[r2SCAN+rVV10] amorphous Ta51Ti28Al16Nb5 oxide (remark: a learned potential made the glass): electronic dielectric constant = 4.30, static dielectric constant = 18.8